DFT results

* ThOsO4F4 in F-43m, #216: r²SCAN+rVV10 mass per unit volume 3.25 g/cm^3, energy relative to competing phases 330 meV/atom, E_coh per atom 5.39 eV atom⁻¹
* SrLuCuTe3 in Cmcm: r²SCAN mass per unit volume 6.72 g/cm^3, energy relative to competing phases -6 meV/atom, E_coh per atom 4.16 eV atom⁻¹
* Mo4TcGeB2 in I4/mcm, #140: r²SCAN mass per unit volume 9.44 g/cm^3, E_coh per atom 5.92 eV atom⁻¹, N(EF) 0.698 per eV per atom
* Mn3CoH5 in C2/c, #15: r²SCAN mass per unit volume 5.48 g/cm^3, E_coh per atom 2.88 eV atom⁻¹, N(EF) 0.16 per eV per atom
* Cs2Pt3Tl5 in R-3m, no spin: r²SCAN mass per unit volume 7.58 g/cm^3, E_coh per atom 3.12 eV atom⁻¹, N(EF) 0.282 per eV per atom
* CsNbMo2S6 in P-62m, #189: r²SCAN+rVV10 mass per unit volume 4.19 g/cm^3, energy relative to competing phases -65 meV/atom, E_coh per atom 5.06 eV atom⁻¹
* half-Heusler ScNiSb, (001)-plane biaxial strain: +0.75%: GGA-PBEsol mass per unit volume 6.737 g/cm^3, mean nearest-neighbour (NN) spacing 2.623 Å, shortest Ni–neighbor distance in the first coordination shell 2.623 Å, maximum first-shell Ni–neighbour separation r_max 2.623 Å, (001) out-of-plane strain -0.430 %
* Hf3Tc2Zn in P-3m1, #164: r²SCAN mass per unit volume 12.69 g/cm^3, energy relative to competing phases 16 meV/atom, E_coh per atom 5.98 eV atom⁻¹, N(EF) 0.46 per eV per atom
* CsAu3O4 in Cmmm, #65, non-spin-polarized: r²SCAN mass per unit volume 7.18 g/cm^3, E_coh per atom 3.22 eV atom⁻¹
* HfTaSe in P4/nmm: r²SCAN+rVV10 mass per unit volume 12.21 g/cm^3, energy relative to competing phases 44 meV/atom, E_coh per atom 6.78 eV atom⁻¹, N(EF) 0.62 per eV per atom
* RbFeN in P4/nmm, #129: r²SCAN+rVV10 mass per unit volume 4.03 g/cm^3, energy relative to competing phases 58 meV/atom, E_coh per atom 3.61 eV atom⁻¹, N(EF) 0.42 per eV per atom
* La2NiGe in Amm2, #38: r²SCAN mass per unit volume 6.69 g/cm^3, E_coh per atom 4.71 eV atom⁻¹, N(EF) 0.54 per eV per atom
* omega-phase titanium: r²SCAN mass per unit volume 4.67 g/cm^3, energy relative to competing phases 6 meV/atom, E_coh per atom 4.68 eV atom⁻¹, N(EF) 0.74 per eV per atom [experiment: Ti (P63/mmc): cohesive energy = 473 kJ/mol (heat of atomization); Ti (hex, P63/mmc): density = 4.51 g/cm³]
* lutetium scandate in Pnma, #62: GGA-PBE mass per unit volume 7.30 g/cm^3, energy relative to competing phases 54 meV/atom, E_coh per atom 7.01 eV atom⁻¹
* TiRh2Zn in Fm-3m: r²SCAN mass per unit volume 9.59 g/cm^3, E_coh per atom 5.12 eV atom⁻¹, N(EF) 0.112 per eV per atom
* Zr2CBi in P6_3/mmc, #194: r²SCAN mass per unit volume 8.90 g/cm^3, E_coh per atom 6.08 eV atom⁻¹, N(EF) 0.454 per eV per atom